First-principles data

crystal; symmetry; system; method; 50% quantile of the κL-weighted phonon frequency distribution [1/cm]; 90% quantile of the κL-weighted phonon frequency distribution [1/cm]
tetragonal AuLi3O3; P42/mnm; at 300 K; r²SCAN; 39; 264
wurtzite-stannite copper cadmium tin sulfide; -; at 300 K; r²SCAN; 34; 67
MgHgS2; Cm; at 300 K; r²SCAN; 62; 156
BaSrMg2Si2; P4mm; at 600 K; r²SCAN; 49; 160
ZnCoSnO4; Imma; at 600 K; r2SCAN+U; 61; 145
CsTbSiS4; P212121; at 600 K; r2SCAN+rVV10; 36; 142
Ge2TeSe; R3m; at 600 K; r2SCAN+rVV10; 46; 86
orthorhombic SnZnBa2S5; Cmc21; at 300 K; r2SCAN+rVV10; 33; 93
orthorhombic Pt2PdCoO6; Cmmm; at 600 K; r2SCAN+U; 74; 244
SrMg3(P2O7)2; P21/c; at 300 K; r²SCAN; 67; 201
Sr3Al3Ge2SbO14; P321; at 300 K; r²SCAN; 61; 290
rhombohedral PrRbS2; R-3m; at 300 K; r2SCAN+rVV10; 54; 108
tetragonal ZnCdSi2As4; I-4; at 600 K; r²SCAN; 37; 109
tetragonal GaInAg2S4; I-4; at 300 K; r²SCAN; 27; 92
monoclinic MnBaB2O5; P21/c; at 300 K; r2SCAN+U; 44; 115
rhombohedral VAg3SeS3; R3m; at 300 K; r2SCAN+rVV10; 19; 48
monoclinic MoErO4F; P21/c; at 300 K; r²SCAN; 44; 218
Ni2FeAsO6; R3; at 300 K; r2SCAN+U; 84; 181
ZnGaAlO4; Imma; at 300 K; r²SCAN; 82; 222
rhombohedral SrBaTeSe; R3m; at 300 K; r2SCAN+rVV10; 52; 97